First-principles data

LDA gives LiYS2 (space group R-3m) a unit-cell volume (hexagonal axes) of 227.7 Å³ and a number of atoms in the cell of 12. PBEsol predicts that Ga3AlPAs3 (space group No. 25) has a volume of the conventional unit cell of 176.4 Å³ and a number of atoms in the cell of 8. r2SCAN gives rock-salt magnesium selenide (space group No. 225) a volume of the unit cell (Z = 4) of 163.9 Å³ and a volume per atom of 20.49 Å³. CHGNet 0.3.0 (machine-learned potential) predicts that HgZnS2 (space group R3m) has a volume of the conventional unit cell (hexagonal axes) of 281.5 Å³ and a number of formula units Z of 3.